According to r2SCAN, CoNiP (space group P4/nmm, No. 129) has a conventional cell volume (Z = 2) of 63.96 Å³.
According to MACE-MPA-0 (machine-learned potential), Ta₅WRu₄ (space group P4/mmm, No. 123) has a conventional cell volume (10 atoms) of 162.2 Å³.
According to r2SCAN, Co2PtNiSi4 (space group Pm) has a conventional cell volume of 100.0 Å³, a number of formula units Z of 1 and a volume per atom of 12.50 Å³.
According to optB86b-vdW, Mg₅InSi (space group P4/mmm, No. 123) has a conventional cell volume of 154.7 Å³ and a number of formula units Z of 1.
At the r²SCAN+U+rVV10 level, Sr7Mn4O15 (space group P21/c) shows a conventional cell volume (Z = 2) of 672.9 Å³.
According to r²SCAN+D4, Sr₂CuO₂Br₂ (space group I4/mmm, No. 139) has a conventional cell volume of 277.1 Å³, a number of formula units Z of 2 and a volume per atom of 19.79 Å³.
According to r2SCAN, Ti₄CrBi₂ (space group I4/mcm, No. 140) has a conventional cell volume of 565.3 Å³ and a number of formula units Z of 4.
At the r2SCAN level, ZnHf₂O₅ (space group P6₃/mmc, No. 194) shows a conventional cell volume of 213.9 Å³, a number of formula units Z of 2 and a volume per atom of 13.37 Å³.
According to r2SCAN, Ba₃Sr₅Sn₁₆ (space group Pm, No. 6) has a conventional cell volume of 843.6 Å³ and a number of formula units Z of 1.
According to PBE0, ErBO₃ (space group P1̄, No. 2) has a conventional cell volume (Z = 12) of 594.0 Å³ and a volume per atom of 9.900 Å³.
According to PET-OMAD-S (machine-learned potential), Ga-I has a conventional cell volume (8 atoms) of 152.7 Å³.
According to r²SCAN+rVV10, RbS₂ (space group I4̄2d, No. 122) has a conventional cell volume (48 atoms) of 1493 Å³ and a volume per atom of 31.10 Å³.
At the r2SCAN level, TlCdBr₃ (space group Pnma, No. 62) shows a conventional cell volume (Z = 4) of 612.0 Å³.
At the r2SCAN level, HfTiSi2 (space group P21/m) shows a conventional cell volume (8 atoms) of 127.2 Å³.
At the r2SCAN level, Ge₇C₉ (space group P3m1, No. 156) shows a conventional cell volume of 182.3 Å³ and a number of formula units Z of 1.
According to LAK, HfAu₂ (space group I4/mmm, No. 139) has a conventional cell volume of 114.8 Å³ and a number of atoms in the cell of 6.
At the r2SCAN level, Co₃H (space group P6₃/mmc, No. 194) shows a conventional cell volume of 67.68 Å³ and a number of atoms in the cell of 8.
At the MACE-MPA-0 (machine-learned potential) level, Ga₂Al₃S₈ (space group C2/m, No. 12) shows a conventional cell volume of 501.0 Å³ and a number of atoms in the cell of 26.
According to OFR2, Sc₂HfC₂ (space group Immm, No. 71) has a conventional cell volume of 151.2 Å³ and a number of atoms in the cell of 10.
At the HSE06 level, ScAuS₂ (space group R3m, No. 160) shows a conventional cell volume (hexagonal axes) of 248.0 Å³ and a number of formula units Z of 3.
According to GFN1-xTB (tight binding), Al₄NP₂As (space group Pmm2, No. 25) has a conventional cell volume (Z = 1) of 151.2 Å³.
According to PBE, Cs₂Cr₃Se₄ (space group Fmm2, No. 42) has a conventional cell volume (Z = 4) of 1108 Å³.
According to PBEsol, BaZn (space group Pm3̄m, No. 221) has a conventional cell volume of 63.54 Å³ and a number of formula units Z of 1.
At the r2SCAN level, Ti₂Ta₂Si₃Ge (space group Pmm2, No. 25) shows a conventional cell volume of 122.8 Å³ and a number of formula units Z of 1.
According to r2SCAN, V₄SiS₈ (space group F4̄3m, No. 216) has a conventional cell volume (Z = 4) of 918.3 Å³ and a volume per atom of 17.66 Å³.
At the r2SCAN level, Li₂TaNbO₆ (space group P4/mmm, No. 123) shows a conventional cell volume of 121.5 Å³ and a number of atoms in the cell of 10.
According to Stillinger-Weber (force field), Cd5Se2Te3 (space group I-4m2) has a conventional cell volume (20 atoms) of 627.3 Å³ and a volume per atom of 31.37 Å³.
According to r2SCAN, CsRbAu₂ (space group Fm3̄m, No. 225) has a conventional cell volume of 594.6 Å³ and a number of formula units Z of 4.
At the r²SCAN+rVV10 level, C12H12N2O2 (space group C2/c) shows a conventional cell volume of 964.3 Å³, a number of atoms in the cell of 112 and a volume per atom of 8.610 Å³.
According to r²SCAN+rVV10, C₁₃H₁₀BF₂N₃ (space group Cc, No. 9) has a conventional cell volume of 1099 Å³ and a number of atoms in the cell of 116.
At the r2SCAN level, hcp Ag (space group P6₃/mmc, No. 194) shows a conventional cell volume (2 atoms) of 34.65 Å³.
According to HSE06+D3, WO2I2 (space group Imm2) has a conventional cell volume of 242.5 Å³, a number of atoms in the cell of 10 and a volume per atom of 24.25 Å³.